Task: estimate the PBEsol result for Cd4In6O12Te in I-43m.
Answer: birefringence (extraordinary less ordinary index) 0.000